Computed values

Q: What does GGA-PBE give for HgS2Se2Zn3 [P3m1, #156]?
A: The volume of the unit cell is 187.2 Å³ and the number of formula units Z is 1.

Task: estimate the GGA-PBEsol result for NaLi3Po4Se4S4 [C222].
Answer: unit cell volume (32 atoms) 751.7 Å³ and volume per atom 23.49 Å³

Task: estimate the r²SCAN result for ordered Ga0.5Al0.5As [P3m1, #156].
Answer: volume of the conventional unit cell (4 atoms) 91.32 Å³

Task: estimate the GGA-PBEsol result for RhNiCu [P3m1].
Answer: unit cell volume 35.94 Å³ and number of formula units Z 1

Q: What does r²SCAN give for TaMoZnPt [Pmmm]?
A: The conventional cell volume is 61.69 Å³ and the number of atoms in the cell is 4.

Q: What does LAK give for La2MgO6Si [I4/m, #87]?
A: The cell volume is 224.9 Å³ and the number of formula units Z is 2.

Task: estimate the PET-OMAD-S (machine-learned potential) result for ordered Ag3Al0.5Ga1.5 [Cm, #8].
Answer: cell volume 328.8 Å³ and number of atoms in the cell 20

Task: estimate the HSEsol result for Mg2B2C [C2/m].
Answer: volume of the conventional unit cell (10 atoms) 130.5 Å³ and volume per atom 13.05 Å³

Q: What does r²SCAN give for YTh2 [P6/mmm]?
A: The cell volume V is 99.45 Å³ and the number of atoms in the cell is 3.

Task: estimate the GGA-PBEsol result for NbNiTi [Ima2, #46].
Answer: unit cell volume (12 atoms) 176.7 Å³ and volume per atom 14.73 Å³

Task: estimate the r²SCAN result for Ge9Sn [I-4m2, #119].
Answer: unit-cell volume 479.9 Å³ and number of formula units Z 2

Q: What does PET-OMat-S (machine-learned potential) give for CdRh7 [Fm-3m, #225]?
A: The conventional cell volume (32 atoms) is 469.9 Å³.

Q: What does GGA-PBEsol give for Ge4Sc3 [Cmcm, #63]?
A: The unit cell volume is 516.1 Å³ and the number of formula units Z is 4.

Q: What does r²SCAN give for NSb3Zr5 [P63/mcm, #193]?
A: The cell volume V (18 atoms) is 355.0 Å³.

Task: estimate the HSE result for Cu2MgS4Si [Pmn21, #31].
Answer: unit cell volume (Z = 2) 303.7 Å³ and volume per atom 18.98 Å³

Task: estimate the PET-MAD-S 1.6 (machine-learned potential) result for Hf3N8Zr3 [Imm2, #44].
Answer: unit cell volume 372.7 Å³, number of formula units Z 2 and volume per atom 13.31 Å³

Task: estimate the MACE-MPA-0 (machine-learned potential) result for CaO6SrTi2 [R3, #146].
Answer: unit cell volume (hexagonal axes) 389.1 Å³ and number of formula units Z 3

Q: What does r²SCAN give for AlGeNd [I41md, #109]?
A: The unit cell volume (Z = 4) is 267.1 Å³.

Task: estimate the SevenNet-0 (machine-learned potential) result for Co5CuRu [I4mm, #107].
Answer: conventional cell volume (14 atoms) 162.5 Å³

Q: What does HSE06+D3(BJ) give for Pt2S3Se3Zr [Cm, #8]?
A: The conventional cell volume is 359.6 Å³, the number of formula units Z is 2 and the volume per atom is 19.98 Å³.

Task: estimate the r²SCAN+rVV10 result for CsH2Te [Cmcm, #63].
Answer: cell volume 430.1 Å³ and number of atoms in the cell 16

Task: estimate the r²SCAN+SOC result for Al4NAs2P [R3m].
Answer: conventional cell volume (hexagonal axes) 454.3 Å³ and number of atoms in the cell 24

Task: estimate the GGA-PBEsol result for CeHN [F-43m, #216].
Answer: unit cell volume (12 atoms) 155.5 Å³

Q: What does GGA-PBEsol give for KScS2 [P-3m1]?
A: The unit cell volume (Z = 1) is 90.39 Å³ and the volume per atom is 22.60 Å³.